First-principles data

| crystal | symmetry | case | theory | remark | result |
|---|---|---|---|---|---|
| KPuGeO$_5$ | C2/c, #15 | - | r²SCAN | - | modulus of the Pu atomic spin moment with SO coupling 2.52 Bohr magnetons; total spin mag. moment incl. SO coupling 2.85 μB per formula unit |
| FePtO4 | I41md | - | r2SCAN+U | - | ρ 8.14 g cm⁻³ |
| Pd$_3$Hg | I4/mmm, #139 | - | r²SCAN | - | Pd 4d contribution to N(E$_F$) in states per eV per Pd atom 0.59; Hg 5d contribution to N(E$_F$) in states per eV per Hg atom 0.016 |
| MgAg$_7$Zn$_4$ | P$\bar{1}$, #2 | - | r²SCAN | - | stiffness coefficient c$_{44}$ 21.7 GPa; stiffness coefficient c$_{55}$ 37.1 GPa; stiffness coefficient c$_{66}$ 30.5 GPa; stiffness coefficient c$_{14}$ -1.8 GPa; stiffness coefficient c$_{15}$ 13.7 GPa; stiffness coefficient c$_{16}$ 5.1 GPa |
| BaSrCu$_2$Zn$_2$ | P$\bar{3}$m1, #164 | - | r2SCAN+SOC | doubtful | N(E) within ~0.2 eV of E$_F$ 0.577 states/eV per atom |
| CaPdCl6 | R-3m | - | r2SCAN+D3(BJ) | doubtful | average electron effective mass 0.34 m_e |
| BaSnSeS | P6$_3$mc, #186 | - | r2SCAN+rVV10 | - | selenium 4p band centre (filled states only, valence band top at zero) -3.13 eV; S 3p orbital occupancy per atom 5.1; sulfur 3p band centre (filled states only, valence band top at zero) -3.22 eV |
| BaLa5Ga3 | P4 | - | r²SCAN | - | enthalpy of formation -0.5 eV/atom |
| BiInO3 | R3c | - | r²SCAN | - | average vibrational frequency of the bismuth atoms 101 cm-1; average vibrational frequency of the indium atoms 173 cm-1; average vibrational frequency of the oxygen atoms 374 cm-1 |
| Co$_4$CuAl$_3$ | P4mm, #99 | - | PET-OMat-S (machine-learned potential) | without LO-TO splitting | top zone-centre optical mode 380 cm-1 |
| CdGa$_2$SnAs$_4$ | I$\bar{4}$2m, #121 | Cd$_\text{i}$ migration, ion charge: 2, path: the easiest | HSE06 on a learned potential's paths | - | diffusion energy barrier 0.49 eV |
| La$_2$Rh$_3$PtSn$_4$ | P$\bar{4}$m2, #115 | - | r²SCAN | - | density of states at the Fermi level 0.73 per eV per atom |